Computed values

Formula  Space group  Functional  Result
Y₃Cu₂Au  P4/mmm, tetragonal  r²SCAN  mean net atomic charge of Y from Bader analysis 1.58 e; mean net atomic charge of Cu from Bader analysis -1.49 e; mean net atomic charge of Au from Bader analysis -1.76 e
BiTa₇O₁₉  P6̄c2, hexagonal  r²SCAN  mean net atomic charge of Bi from Bader analysis 2.10 e; mean net atomic charge of Ta from Bader analysis 3.07 e; mean net atomic charge of O from Bader analysis -1.24 e
cubic ZnIn₂S₄  Fd3̄m, cubic  r²SCAN  mean net atomic charge of Zn from Bader analysis 1.01 e; mean net atomic charge of In from Bader analysis 1.47 e; mean net atomic charge of S from Bader analysis -0.99 e
K2Cu2ZrTe4  C222  r²SCAN+rVV10  mean net atomic charge of K from Bader analysis 0.81 e; mean net atomic charge of Cu from Bader analysis 0.12 e; mean net atomic charge of Zr from Bader analysis 1.64 e; mean net atomic charge of Te from Bader analysis -0.88 e
MoNiRh  Imm2  r²SCAN  mean net atomic charge of Mo from Bader analysis 0.76 e; mean net atomic charge of Ni from Bader analysis -0.19 e; mean net atomic charge of Rh from Bader analysis -0.57 e
CuGaAl₄  I4₁/amd, tetragonal  r²SCAN  mean net atomic charge of Cu from Bader analysis -3.08 e; mean net atomic charge of Ga from Bader analysis -2.53 e; mean net atomic charge of Al from Bader analysis 1.40 e
La₂CoNi  R3m, rhombohedral  r²SCAN+rVV10  mean net atomic charge of La from Bader analysis 0.87 e; mean net atomic charge of Co from Bader analysis -0.83 e; mean net atomic charge of Ni from Bader analysis -0.90 e
YRh₂Ga  Fm3̄m, cubic  r²SCAN  mean net atomic charge of Y from Bader analysis 1.61 e; mean net atomic charge of Rh from Bader analysis -0.91 e; mean net atomic charge of Ga from Bader analysis 0.21 e
Ca₂AgIn₇  P4̄m2, tetragonal  r²SCAN  mean net atomic charge of Ca from Bader analysis 1.42 e; mean net atomic charge of Ag from Bader analysis -0.53 e; mean net atomic charge of In from Bader analysis -0.33 e
CdPSe₂S  C2/m, monoclinic  r²SCAN+rVV10  mean net atomic charge of Cd from Bader analysis 0.90 e; mean net atomic charge of P from Bader analysis 0.73 e; mean net atomic charge of Se from Bader analysis -0.42 e; mean net atomic charge of S from Bader analysis -0.78 e
KPbSnBr₅  C2/c, monoclinic  r²SCAN+rVV10  mean net atomic charge of K from Bader analysis 0.87 e; mean net atomic charge of Pb from Bader analysis 1.20 e; mean net atomic charge of Sn from Bader analysis 1.17 e; mean net atomic charge of Br from Bader analysis -0.65 e
La₈SnBi₄Te₃  R3̄m, rhombohedral  r²SCAN+rVV10  mean net atomic charge of La from Bader analysis 1.54 e; mean net atomic charge of Sn from Bader analysis -1.78 e; mean net atomic charge of Bi from Bader analysis -1.59 e; mean net atomic charge of Te from Bader analysis -1.39 e
Na₅SrTaP₄  Cc, monoclinic  r²SCAN  mean net atomic charge of Na from Bader analysis 0.83 e; mean net atomic charge of Sr from Bader analysis 1.41 e; mean net atomic charge of Ta from Bader analysis 1.50 e; mean net atomic charge of P from Bader analysis -1.76 e
CuHgPuO₅  C2/c, monoclinic  r²SCAN+U  mean net atomic charge of Cu from Bader analysis 1.25 e; mean net atomic charge of Hg from Bader analysis 1.05 e; mean net atomic charge of Pu from Bader analysis 2.71 e; mean net atomic charge of O from Bader analysis -1.00 e
Na₂Th(PO₄)₂  C2/c, monoclinic  r²SCAN  mean net atomic charge of Na from Bader analysis 0.91 e; mean net atomic charge of Th from Bader analysis 2.91 e; mean net atomic charge of P from Bader analysis 3.87 e; mean net atomic charge of O from Bader analysis -1.56 e
Cs₂K₂CdAs₂  R3̄m, rhombohedral  r²SCAN+rVV10  mean net atomic charge of Cs from Bader analysis 0.68 e; mean net atomic charge of K from Bader analysis 0.76 e; mean net atomic charge of Cd from Bader analysis -0.08 e; mean net atomic charge of As from Bader analysis -1.41 e
Tm₃Mg₂Al₂  Cmmm, orthorhombic  r²SCAN  mean net atomic charge of Tm from Bader analysis 0.89 e; mean net atomic charge of Mg from Bader analysis -0.10 e; mean net atomic charge of Al from Bader analysis -1.24 e
Ag2GaAl4  R-3m  r²SCAN  mean net atomic charge of Ag from Bader analysis -0.80 e; mean net atomic charge of Ga from Bader analysis -0.75 e; mean net atomic charge of Al from Bader analysis 0.59 e
BaP₁₀  Cmc2₁, orthorhombic  r²SCAN  mean net atomic charge of Ba from Bader analysis 1.49 e; mean net atomic charge of P from Bader analysis -0.15 e
Y3Rh9Sn3Ge2  P-62m  r²SCAN  mean net atomic charge of Y from Bader analysis 1.75 e; mean net atomic charge of Rh from Bader analysis -0.77 e; mean net atomic charge of Sn from Bader analysis 0.49 e; mean net atomic charge of Ge from Bader analysis 0.11 e
UCu₅  F4̄3m, cubic  r²SCAN  mean net atomic charge of U from Bader analysis 1.39 e; mean net atomic charge of Cu from Bader analysis -0.28 e
Y4MgPdZn2  R-3m  r²SCAN  mean net atomic charge of Y from Bader analysis 1.42 e; mean net atomic charge of Mg from Bader analysis 0.53 e; mean net atomic charge of Pd from Bader analysis -2.15 e; mean net atomic charge of Zn from Bader analysis -2.04 e
Sc₁₀Al₃Sb₃  P6̄2m, hexagonal  r²SCAN  mean net atomic charge of Sc from Bader analysis 1.26 e; mean net atomic charge of Al from Bader analysis -2.14 e; mean net atomic charge of Sb from Bader analysis -2.06 e
Ba₄Mg₆F₁₉  I23, cubic  r²SCAN  mean net atomic charge of Ba from Bader analysis 1.68 e; mean net atomic charge of Mg from Bader analysis 1.79 e; mean net atomic charge of F from Bader analysis -0.92 e
Mg₃Al  Imm2, orthorhombic  r²SCAN  mean net atomic charge of Al from Bader analysis -2.33 e
La₃Pd₂₀Ge₆  Fm3̄m, cubic  r²SCAN  mean net atomic charge of La from Bader analysis 1.63 e; mean net atomic charge of Pd from Bader analysis -0.36 e; mean net atomic charge of Ge from Bader analysis 0.39 e
Sc₉S₂  Cmc2₁, orthorhombic  r²SCAN  mean net atomic charge of Sc from Bader analysis 0.43 e; mean net atomic charge of S from Bader analysis -1.75 e
CaY₂Ir₂  P4/mbm, tetragonal  r²SCAN  mean net atomic charge of Ca from Bader analysis 1.18 e; mean net atomic charge of Y from Bader analysis 1.61 e; mean net atomic charge of Ir from Bader analysis -2.19 e
Lu₅Ir₄Si₁₀  P4/mbm, tetragonal  r²SCAN  mean net atomic charge of Lu from Bader analysis 1.68 e; mean net atomic charge of Ir from Bader analysis -2.25 e; mean net atomic charge of Si from Bader analysis 0.06 e
C₁₂H₈CuN₂O₄  C2/c, monoclinic  r²SCAN+rVV10  mean net atomic charge of N from Bader analysis -1.34 e; mean net atomic charge of H from Bader analysis 0.12 e; mean net atomic charge of Cu from Bader analysis 1.17 e; mean net atomic charge of C from Bader analysis 0.46 e; mean net atomic charge of O from Bader analysis -1.23 e
C₇H₄BrNO₃  P2₁/c, monoclinic  r²SCAN+rVV10  mean net atomic charge of C from Bader analysis 0.18 e; mean net atomic charge of H from Bader analysis 0.12 e; mean net atomic charge of O from Bader analysis -0.72 e; mean net atomic charge of N from Bader analysis 0.38 e; mean net atomic charge of Br from Bader analysis 0.03 e
FeRh₄Ga₃  P4/mmm, tetragonal  r²SCAN  mean net atomic charge of Fe from Bader analysis 0.76 e; mean net atomic charge of Rh from Bader analysis -0.67 e; mean net atomic charge of Ga from Bader analysis 0.64 e